Ti$_3$Nb$_2$Mo [P2$_1$/m, No. 11] by r2SCAN meta-GGA → unscreened plasma energy of free electrons 3.59 eV, least unscreened plasma energy over polarisations 3.21 eV, lowest plasmon 10.19 eV, plasmonic quality −ε1/ε2 at 633 nm 0.29, sunlight absorbed by an opaque piece 34 %, daylight through a 10 nm film 24 %